Task: estimate the r²SCAN result for Ta2Nb5Au (I4/mmm, tetragonal).
Answer: unit cell volume (16 atoms) 284.2 Å³

Q: What does TM give for CdGaAlSTe2Se (P1)?
A: The cell volume is 193.9 Å³ and the number of formula units Z is 1.

Task: estimate the PET-OMat-S (machine-learned potential) result for TaWCN (P3m1, trigonal).
Answer: cell volume (4 atoms) 43.43 Å³

Q: What does PET-OMAD-S (machine-learned potential) give for rock salt cadmium(II) oxide?
A: The volume of the conventional unit cell is 103.7 Å³ and the number of atoms in the cell is 8.

Q: What does PBEsol give for L12 Ti3Al (Pm-3m)?
A: The cell volume is 64.20 Å³ and the number of formula units Z is 1.

Task: estimate the r2SCAN+rVV10 result for HfSn3O5 (P2_1/c, monoclinic).
Answer: volume of the conventional unit cell (Z = 8) 1093 Å³ and volume per atom 15.18 Å³

Q: What does PBEsol give for ordered Rh5Zn0.5Cd0.5 (I4/mmm, tetragonal)?
A: The volume of the unit cell is 333.3 Å³ and the number of atoms in the cell is 24.

Task: estimate the SevenNet-l3i5+D3(BJ) (machine-learned potential) result for cadmium aluminate (P2_1/m, monoclinic).
Answer: volume of the unit cell 146.2 Å³ and number of atoms in the cell 14

Q: What does LDA give for WReS2Se2 (P-6m2, hexagonal)?
A: The volume of the conventional unit cell is 109.7 Å³ and the number of atoms in the cell is 6.

Q: What does PBE give for BaMnCrF7 (Imma, orthorhombic)?
A: The cell volume V (Z = 4) is 679.6 Å³.

Q: What does PET-MAD-S 1.6 (machine-learned potential) give for Hg2C (Fm-3m, cubic)?
A: The volume of the conventional unit cell is 218.1 Å³ and the number of formula units Z is 4.

Q: What does MACE-MPA-0 (machine-learned potential) give for copper monosulfide (F-43m, cubic)?
A: The unit cell volume (Z = 4) is 144.1 Å³ and the volume per atom is 18.01 Å³.

Task: estimate the r²SCAN result for Co2CuGa4 (P4/mmm, tetragonal).
Answer: unit cell volume 92.12 Å³ and number of formula units Z 1

Q: What does r²SCAN give for In2PSb (R3m, rhombohedral)?
A: The unit cell volume (hexagonal axes) is 363.9 Å³ and the number of formula units Z is 3.

Task: estimate the r2SCAN+U result for Sr3MnNb2O9 (P321, trigonal).
Answer: unit cell volume (Z = 1) 198.5 Å³

Q: What does PBEsol give for Y2CuAgSe4 (Pm, monoclinic)?
A: The unit cell volume (8 atoms) is 189.8 Å³.

Task: estimate the r2SCAN+rVV10 result for CuTiTeO5 (P-1, triclinic).
Answer: volume of the conventional unit cell (80 atoms) 958.4 Å³

Task: estimate the r²SCAN result for NiPt4 (R-3m).
Answer: unit cell volume (hexagonal axes, 15 atoms) 218.8 Å³

Q: What does r²SCAN give for SrReSi (P4/nmm)?
A: The cell volume (6 atoms) is 146.6 Å³ and the volume per atom is 24.43 Å³.

Q: What does AM05 give for Cr2Pt (Fd-3m)?
A: The cell volume is 294.6 Å³ and the number of atoms in the cell is 24.

Task: estimate the PET-MAD-S 1.6 (machine-learned potential) result for calcite (calcium carbonate).
Answer: unit cell volume (hexagonal axes) 368.8 Å³ and number of formula units Z 6

Q: What does PBEsol give for CdInGaTe4 (I-4, tetragonal)?
A: The volume of the conventional unit cell is 457.1 Å³, the number of formula units Z is 2 and the volume per atom is 32.65 Å³.

Q: What does PBEsol give for LiHf2N3 (P-3m1, trigonal)?
A: The unit cell volume is 67.72 Å³ and the number of atoms in the cell is 6.

Q: What does PBE give for FeB-type hafnium monosilicide?
A: The volume of the unit cell (Z = 4) is 137.4 Å³.

Q: What does PBEsol give for ruthenium monosilicide (Pnma, orthorhombic)?
A: The unit cell volume (Z = 4) is 106.2 Å³ and the volume per atom is 13.28 Å³.

Task: estimate the GFN1-xTB (tight binding) result for InAl4P4As (Imm2, orthorhombic).
Answer: cell volume V (20 atoms) 450.2 Å³ and volume per atom 22.51 Å³

Q: What does r²SCAN give for pyrite palladium diselenide?
A: The conventional cell volume (12 atoms) is 242.6 Å³.

Task: estimate the r²SCAN result for Pb3Nb2HfO9 (P-3m1, trigonal).
Answer: volume of the unit cell (Z = 1) 204.3 Å³

Task: estimate the PET-MAD-S 1.6 (machine-learned potential) result for GaAl2BN4 (Fmm2).
Answer: cell volume V (Z = 8) 602.1 Å³

Q: What does r2SCAN+rVV10 give for Cd3BeTe4 (P6_3mc, hexagonal)?
A: The unit cell volume is 497.9 Å³ and the number of formula units Z is 2.

Q: What does rev-vdW-DF2 give for Zr3Pd4As4 (I-42m)?
A: The volume of the conventional unit cell is 452.8 Å³, the number of formula units Z is 2 and the volume per atom is 20.58 Å³.

Q: What does r²SCAN give for Li3BiO4 (P4_2/mnm, tetragonal)?
A: The unit cell volume (Z = 4) is 321.3 Å³.